1. CrB-type YCo: r2SCAN+rVV10 unit cell volume 158.7 Å³, number of atoms in the cell 8